First-principles data

1. tetragonal Hf2Co (I4/mcm, No. 140): DFT (r2SCAN) cell volume (Z = 4) 213.5 Å³